Calculated properties

amorphous Sb30Se55Si15 was studied in r²SCAN+rVV10 (remark: a learned potential made the glass), where its vibrational entropy at 300 K equals 4.91 k_B per atom and its zero-point energy equals 29.4 meV per atom.
La2Sc2CSb2 [I4/mmm] was studied in r2SCAN meta-GGA, where its E_hull equals 0.0 meV per atom, its E_coh equals 5.24 eV atom⁻¹, its Fermi-level density of states equals 0.63 per eV per atom, its unrenormalised electronic heat capacity coefficient equals 10.43 mJ/(mol K²), its D_calc equals 5.93 g cm⁻³ and its formation energy with SOC equals -1.152 eV atom⁻¹.
Within r2SCAN meta-GGA, Mg3Au4Sn [Im-3m] is found to have an E_hull of 86 meV per atom, an E_coh of 3.18 eV atom⁻¹, a Fermi-level density of states of 0.29 per eV per atom, an unrenormalised electronic heat capacity coefficient of 5.52 mJ/(mol K²), a D_calc of 11.01 g cm⁻³ and a formation energy with SOC of -0.427 eV atom⁻¹.
CuFeO3 [R-3] was studied in HSE06, harmonic, at constant volume, where its heat capacity at 298 K in the harmonic approximation (HSE06) equals 94.5 J/(mol K).
Within r2SCAN meta-GGA, LaCuZnIn [F-43m] is found to have an E_hull of 97 meV per atom, an E_coh of 3.28 eV atom⁻¹, a Fermi-level density of states of 0.37 per eV per atom, an unrenormalised electronic heat capacity coefficient of 3.52 mJ/(mol K²) and a D_calc of 7.60 g cm⁻³.
Within r2SCAN meta-GGA, YPd2Pt3 [P6/mmm] is found to have an E_hull of 37 meV per atom, an E_coh of 5.57 eV atom⁻¹, a Fermi-level density of states of 0.76 per eV per atom, an unrenormalised electronic heat capacity coefficient of 10.74 mJ/(mol K²), a D_calc of 13.73 g cm⁻³ and a formation energy with SOC of -0.669 eV atom⁻¹.
Within r2SCAN meta-GGA, Ca2Zn2P3 [C2/m] is found to have a phonon entropy at 50 K of 15.4 J/(mol K), a phonon entropy at 100 K of 60.2 J/(mol K), a phonon entropy at 200 K of 145.6 J/(mol K), a phonon entropy at 298 K of 206.5 J/(mol K), a phonon entropy at 600 K of 323.4 J/(mol K) and a phonon entropy at 1000 K of 410.9 J/(mol K).
calcium borohydride diammoniate (Ca(NH3)2(BH4)2) [Pbcn] was studied in r²SCAN+rVV10, where its phonon entropy at 50 K equals 15 J/(mol K), its phonon entropy at 100 K equals 59 J/(mol K), its phonon entropy at 200 K equals 148 J/(mol K), its phonon entropy at 298 K equals 222 J/(mol K), its phonon entropy at 600 K equals 391 J/(mol K) and its phonon entropy at 1000 K equals 557 J/(mol K).
Cu10Sn3 with Pd on 2 of 20 Cu sites and Al on 1 of 6 Sn sites was studied in r2SCAN meta-GGA, where its reaction volume change ΔV/V0 (elements → compound) equals -7.35 %, its formation enthalpy equals -0.0944 eV/atom and its energy relative to competing phases equals 0.037 eV/atom.
Within r2SCAN meta-GGA, FeCo2PdN [P4/mmm] is found to have an E_hull of 10 meV per atom, an E_coh of 4.70 eV atom⁻¹, a Fermi-level density of states of 0.56 per eV per atom, an unrenormalised electronic heat capacity coefficient of 6.65 mJ/(mol K²) and a D_calc of 8.85 g cm⁻³.
MoNiP2 [P63/mmc] was studied in r2SCAN meta-GGA, where its heat capacity at constant volume (50 K) equals 10.8 J/(mol K), its heat capacity at constant volume (100 K) equals 38.0 J/(mol K), its heat capacity at constant volume (200 K) equals 72.8 J/(mol K), its heat capacity at constant volume (298 K) equals 86.0 J/(mol K), its heat capacity at constant volume (600 K) equals 96.0 J/(mol K) and its heat capacity at constant volume (1000 K) equals 98.4 J/(mol K).
LaVAs3 [Pbcm] was studied in r2SCAN meta-GGA, where its E_hull equals 70 meV per atom, its E_coh equals 4.38 eV atom⁻¹, its Fermi-level density of states equals 0.36 per eV per atom, its unrenormalised electronic heat capacity coefficient equals 4.20 mJ/(mol K²) and its D_calc equals 6.56 g cm⁻³.
Ru2Co11NiZn2 [I4/mmm] (-1% biaxial strain in the (001) plane) was studied in PBEsol+DMFT, where its γ equals 128.58 mJ/(mol K²).
Within r2SCAN meta-GGA, Ag5Au2Zn4 [C2/m] is found to have an E_hull of 27 meV per atom, an E_coh of 2.55 eV atom⁻¹, a Fermi-level density of states of 0.24 per eV per atom, an unrenormalised electronic heat capacity coefficient of 6.2 mJ/(mol K²), a D_calc of 11.2 g cm⁻³ and a formation energy with SOC of -0.092 eV atom⁻¹.
κ-Co3AlC [Pm-3m] was studied in PBEsol+DMFT, where its γ equals 8.275 mJ/(mol K²).
BaRhRuO6 [P312] was studied in r2SCAN meta-GGA, where its phonon entropy at 50 K equals 20.7 J/(mol K), its phonon entropy at 100 K equals 56.7 J/(mol K), its phonon entropy at 200 K equals 128.7 J/(mol K), its phonon entropy at 298 K equals 189.9 J/(mol K), its phonon entropy at 600 K equals 324.9 J/(mol K) and its phonon entropy at 1000 K equals 434.7 J/(mol K).
Sc3O [P-3m1] was studied in a learned potential, quasi-harmonic to first order, at constant pressure, without any electrons' part, on a structure that the potential relaxed and DFT didn't, where its MLIP-predicted specific heat at constant pressure at 300 K equals 89.2 J/(mol K).
Within PBEsol+DMFT, HfZrMoIr [F-43m] is found to have a γ of 12.212 mJ/(mol K²).
Pd3CuAu12 [P4/mmm] was studied in r2SCAN meta-GGA, where its E_hull equals 9 meV per atom, its E_coh equals 3.65 eV atom⁻¹, its Fermi-level density of states equals 0.35 per eV per atom, its unrenormalised electronic heat capacity coefficient equals 13.0 mJ/(mol K²), its D_calc equals 17.11 g cm⁻³ and its formation energy with SOC equals -0.078 eV atom⁻¹.
Within r2SCAN meta-GGA, Ca3RhIn3Ge2 [P-62m] is found to have an E_hull of 43 meV per atom, an E_coh of 3.62 eV atom⁻¹, a Fermi-level density of states of 0.63 per eV per atom, an unrenormalised electronic heat capacity coefficient of 13.23 mJ/(mol K²) and a D_calc of 5.78 g cm⁻³.
TaNiCu2 [Pmmn] was studied in PBEsol+DMFT, where its γ equals 6.448 mJ/(mol K²).
Within r2SCAN meta-GGA, Sr2Al2GeO7 [P21] is found to have a phonon entropy at 50 K of 16 J/(mol K), a phonon entropy at 100 K of 59 J/(mol K), a phonon entropy at 200 K of 151 J/(mol K), a phonon entropy at 298 K of 229 J/(mol K), a phonon entropy at 600 K of 402 J/(mol K) and a phonon entropy at 1000 K of 546 J/(mol K).
Within r²SCAN, harmonic, alpha-triphosphorus pentanitride (P3N5) [C2/c] is found to have an upper-to-lower edge frequency ratio of the lowest phonon band gap (r2SCAN, 1 if no gap) of 1.04, a zero-point vibrational energy (ZPVE) from the r2SCAN meta-GGA of 119.1 meV per atom and an entropy of lattice vibrations at 298 K at the r2SCAN level of 89.6 J/(mol K).
Within r2SCAN meta-GGA, Ba2Pt4Ge3Bi [P-4m2] is found to have an E_hull of 70 meV per atom, an E_coh of 4.81 eV atom⁻¹, a Fermi-level density of states of 0.47 per eV per atom, an unrenormalised electronic heat capacity coefficient of 11.2 mJ/(mol K²), a D_calc of 11.08 g cm⁻³ and a formation energy with SOC of -0.702 eV atom⁻¹.